According to r2SCAN+rVV10, Br6 Ni2 Y1 in No. 162 (remark: the magnetic order is undecided) has a total spin moment per formula unit of 3.00 μB.